First-principles data

Sr2GeSe2S2 (Ama2, orthorhombic) / r2SCAN+rVV10 / mean on site force constant (Sr): 70 N/m / mean on site force constant (Ge): 246 N/m / mean on site force constant (Se): 101 N/m / mean on site force constant (S): 124 N/m
Mg3Ni20P6 (Fm-3m) / DFT (r2SCAN) / mean on site force constant (Mg): 85 N/m / mean on site force constant (Ni): 153 N/m / mean on site force constant (P): 278 N/m
RbGdSe2 (R-3m) / r2SCAN+rVV10 / mean on site force constant (Rb): 36 N/m / mean on site force constant (Gd): 116 N/m / mean on site force constant (Se): 83 N/m
Ag2MnSnS4 (I-4) / DFT (r2SCAN) / mean on site force constant (Ag): 42 N/m / mean on site force constant (Mn): 107 N/m / mean on site force constant (Sn): 217 N/m / mean on site force constant (S): 125 N/m
Al9Ni2Sr (P6/mmm, hexagonal) / DFT (r2SCAN) / mean on site force constant (Sr): 44 N/m / mean on site force constant (Ni): 182 N/m / mean on site force constant (Al): 111 N/m
fischesserite AuAg3Se2 / DFT (r2SCAN) / mean on site force constant (Ag): 38 N/m / mean on site force constant (Au): 99 N/m / mean on site force constant (Se): 93 N/m
double perovskite GdSr2SbO6 / DFT (r2SCAN) / mean on site force constant (Sr): 104 N/m / mean on site force constant (Gd): 258 N/m / mean on site force constant (Sb): 580 N/m / mean on site force constant (O): 178 N/m
potassium octafluorotantalate (P63mc, hexagonal) / DFT (r2SCAN) / mean on site force constant (K): 45 N/m / mean on site force constant (Ta): 728 N/m / mean on site force constant (F): 132 N/m
Pd3(AsO4)2 (P-1) / DFT (r2SCAN) / mean on site force constant (Pd): 330 N/m / mean on site force constant (As): 683 N/m / mean on site force constant (O): 267 N/m
MgBi2Se4 (R-3m, rhombohedral) / r2SCAN+rVV10 / mean on site force constant (Bi): 98 N/m / mean on site force constant (Mg): 54 N/m / mean on site force constant (Se): 79 N/m
xenotime-type lutetium arsenate / DFT (r2SCAN) / mean on site force constant (Lu): 237 N/m / mean on site force constant (As): 808 N/m / mean on site force constant (O): 275 N/m
CsErZnSe3 (Cmcm) / r2SCAN+rVV10 / mean on site force constant (Cs): 29 N/m / mean on site force constant (Er): 122 N/m / mean on site force constant (Zn): 97 N/m / mean on site force constant (Se): 104 N/m
Ba2ZnSbO6 (R-3m) / DFT (r2SCAN) / mean on site force constant (Ba): 75 N/m / mean on site force constant (Zn): 193 N/m / mean on site force constant (Sb): 531 N/m / mean on site force constant (O): 154 N/m
GaScAg2Se4 (I-4, tetragonal) / r2SCAN+rVV10 / mean on site force constant (Ag): 49 N/m / mean on site force constant (Sc): 157 N/m / mean on site force constant (Ga): 152 N/m / mean on site force constant (Se): 124 N/m
FeCo3O8 (Cc, monoclinic) / r2SCAN+U / mean on site force constant (Co): 495 N/m / mean on site force constant (Fe): 254 N/m / mean on site force constant (O): 235 N/m
AlPtBiO6 (P-31c, trigonal) / DFT (r2SCAN) / mean on site force constant (Bi): 305 N/m / mean on site force constant (Pt): 728 N/m / mean on site force constant (Al): 279 N/m / mean on site force constant (O): 230 N/m
W2VAlO8 (P2/c, monoclinic) / r2SCAN+U / mean on site force constant (Al): 260 N/m / mean on site force constant (V): 309 N/m / mean on site force constant (W): 545 N/m / mean on site force constant (O): 248 N/m
In2CdSiAs4 (I-42m, tetragonal) / r2SCAN+rVV10 / mean on site force constant (Cd): 88 N/m / mean on site force constant (In): 134 N/m / mean on site force constant (Si): 201 N/m / mean on site force constant (As): 162 N/m
sodium dichromate (P-1, triclinic) / DFT (r2SCAN) / mean on site force constant (Na): 38 N/m / mean on site force constant (Cr): 995 N/m / mean on site force constant (O): 283 N/m
RuC4O4F6 (P-1) / r2SCAN+rVV10 / mean on site force constant (Ru): 449 N/m / mean on site force constant (C): 849 N/m / mean on site force constant (O): 452 N/m / mean on site force constant (F): 285 N/m
Cs2NaAsO4 (P21/m) / DFT (r2SCAN) / mean on site force constant (Cs): 39 N/m / mean on site force constant (Na): 56 N/m / mean on site force constant (As): 778 N/m / mean on site force constant (O): 218 N/m
MgCaB14 (Imma, orthorhombic) / DFT (r2SCAN) / mean on site force constant (Ca): 122 N/m / mean on site force constant (Mg): 203 N/m / mean on site force constant (B): 328 N/m
Bi2TmO4Br (P4/mmm, tetragonal) / DFT (r2SCAN) / mean on site force constant (Tm): 181 N/m / mean on site force constant (Bi): 224 N/m / mean on site force constant (O): 161 N/m / mean on site force constant (Br): 37 N/m
cesium uranyl chloride (C2/m, monoclinic) / r2SCAN+rVV10 / mean on site force constant (Cs): 29 N/m / mean on site force constant (U): 710 N/m / mean on site force constant (O): 249 N/m / mean on site force constant (Cl): 58 N/m